First-principles data

When intermetallic Fe₃Ir₂ in C2/m is calculated with r2SCAN meta-GGA, the volume of the conventional unit cell is 130.1 Å³ and the number of atoms in the cell is 10.
When intermetallic TaNbCrMn in P4mm is calculated with r2SCAN meta-GGA, the volume of the conventional unit cell (Z = 1) is 58.00 Å³.
When silver telluride (AgTe₅) in Cmcm is calculated with r2SCAN meta-GGA, the volume of the conventional unit cell (24 atoms) is 720.5 Å³.
We ran r2SCAN meta-GGA on intermetallic PtNi₂CuRu₄ in P4mm and found that its volume of the conventional unit cell (8 atoms) is 102.4 Å³.